DFT results

Formula  Space group  Theory  Remark  Result
Na3FeF6  P21/c  r2SCAN+U  -  net moment 0.00 μB/formula unit
H2 O9 Se4  P-1, No. 2  r2SCAN+rVV10  -  magnetic moment 0.00 μB/formula unit
Cr1 Cu1 Nb1 O4  C222_1, No. 20  r²SCAN  -  total spin moment 0.00 μB/formula unit
Sr2FeO4  I4/mmm  r²SCAN  the magnetic order is undecided  magnetic moment 3.81 μB/formula unit
gold(III) oxide  Fdd2, No. 43  r2SCANh  -  total spin moment 0.00 μB per formula unit
O8 Ta2 Ti1 V1  Cm, No. 8  HSE06  another spin order may be lower  total magnetic moment 2.60 μB per formula unit
Ca1 Mn2 O4  P-1, No. 2  r2SCAN+U  -  magnetic moment 0.00 μB/formula unit
Ga1 Ir1 La1  Pnma, No. 62  r²SCAN  -  magnetic moment 0.00 μB/formula unit
copper(I) bromide-IV  P4/nmm, No. 129  r2SCAN+D4  -  total magnetic moment 0.00 μB per formula unit
rock-salt americium phosphide  -  SCAN+rVV10  -  total magnetic moment per formula unit 6.0 μB
Fe2P-type Pt2Ge  -  r²SCAN  -  total magnetic moment per formula unit 0.00 μB
Sn3 Sr1  Pm-3m, No. 221  r2SCAN+rVV10  -  net magnetic moment 0.00 μB/formula unit
Cs2PbGe  Ibca  r²SCAN  -  net moment 0.00 μB/formula unit
F7 K1 Rh1  R3, No. 146  r²SCAN  -  magnetic moment 3.00 μB per formula unit
B1 O6 Sc3  Cmc2_1, No. 36  r²SCAN  -  total magnetic moment 0.00 μB per formula unit
Co1 Mn4 Ni3 Pd2 Ru2  I4mm, No. 107  PBEsol  another spin order may be lower  total magnetic moment per formula unit 16.44 μB
Li1 Ni1 O8 Te2  P-1, No. 2  r2SCAN+U  the magnetic order is undecided  magnetic moment 1.00 μB per formula unit
Cu3Au-type VPt3  -  rSCAN  -  net moment 1.32 μB/formula unit
Ba2CuAlF9  P21  r²SCAN  -  net moment per formula unit 1.00 μB
MnS2  Pa-3  PBE  other calculations of this phase find no net moment  total magnetic moment 1.00 μB per formula unit
Au1 Ba1 Co1 P1  P4/nmm, No. 129  BEEF-vdW  -  magnetic moment 0.43 μB/formula unit
O2 S1 Sm1 Ti1  P4/mmm, No. 123  PBE  another spin order may be lower  net moment per formula unit 5.75 μB
Li1 Mg1 N4 P1 Si1  I-4, No. 82  r2SCAN+rVV10  -  total spin moment 0.00 μB/formula unit
In1 La1 Ni5  P6_3/mmc, No. 194  r²SCAN  the magnetic order is undecided  total magnetic moment per formula unit 1.42 μB
magnesium aluminate  Pc, No. 7  r²SCAN  -  magnetic moment 0.00 μB/formula unit
B2 O6 Sn1 Zn1  R-3, No. 148  r2SCAN+rVV10  -  total spin moment per formula unit 0.00 μB
TbRuCu  Imma  r2SCAN+rVV10  4f moments left out  magnetic moment 0.00 μB/formula unit
YScNi2  Amm2  r²SCAN  -  magnetic moment 0.00 μB/formula unit
Mg2 Ta1 Ti1  P4/mmm, No. 123  r2SCAN+rVV10  another spin order may be lower  total spin moment per formula unit 1.09 μB
N2 O1 Zr6  P-31m, No. 162  r²SCAN  -  net magnetic moment 0.00 μB/formula unit
lautite (CuAsS)  -  r²SCAN  -  magnetic moment 0.00 μB/formula unit
Co1 Ni2 Pd1  P-6m2, No. 187  LDA  another spin order may be lower  magnetic moment 3.36 μB/formula unit